At the GGA-PBE level, A15 Ta3Sb shows a unit cell volume of 148.6 Å³ and a number of formula units Z of 2.

According to GGA-PBEsol, monoclinic ThTlTe2Br in P21/m, monoclinic has a cell volume of 380.6 Å³ and a number of formula units Z of 2.

At the HSE level, rhombohedral YTlB2O6 in R-3, rhombohedral shows a unit cell volume (hexagonal axes, Z = 3) of 349.5 Å³.

At the GGA-PBEsol level, orthorhombic HgZnPI in Pmm2, orthorhombic shows a volume of the conventional unit cell (4 atoms) of 112.2 Å³.

At the GGA-PBEsol level, cubic MgLu3O in Pm-3m, cubic shows a unit-cell volume of 100.5 Å³ and a number of formula units Z of 1.

According to MACE-MPA-0 (machine-learned potential), orthorhombic SrNi2Ge2 in Fmmm, orthorhombic has a volume of the unit cell (Z = 4) of 362.4 Å³.

At the LDA level, scheelite calcium tungstate shows a unit cell volume (Z = 4) of 292.8 Å³.

At the vdW-DF-C09 level, cubic NaAg3I4 in P-43m, cubic shows a cell volume of 291.2 Å³ and a number of atoms in the cell of 8.

According to SevenNet-0 (machine-learned potential), hexagonal Mg3Ir2RhIn3 in P-62m, hexagonal has a unit cell volume (Z = 1) of 163.8 Å³ and a volume per atom of 18.20 Å³.

At the SevenNet-0 (machine-learned potential) level, Mg3S2Te in P63mc shows a unit cell volume (12 atoms) of 317.9 Å³.

According to r²SCAN, BaMo2O7 in P4/mmm has a volume of the conventional unit cell of 145.0 Å³ and a number of formula units Z of 1.

According to PBE+D3(BJ), trigonal Ti3VS5Se3 in P3m1, trigonal has a conventional cell volume (12 atoms) of 227.1 Å³ and a volume per atom of 18.93 Å³.